At the PBEsol+DMFT at 600 K, paramagnetic level, calcium zinc cobalt oxide (Ca3ZnCoO6) [R-3c] (double counting: following, kelvin: 600) shows a paramagnetic DFT+DMFT gap of 0.6 eV, a maximum persistent local magnetic moment along one axis in the paramagnetic state (DMFT) of 1.00 μ_B and a maximum DMFT instantaneous local moment √⟨m_z²⟩ of 1.54 μ_B.